Computed values

ThBeC (Cmcm); rev-vdW-DF2; formation energy from the elements -0.29 eV/atom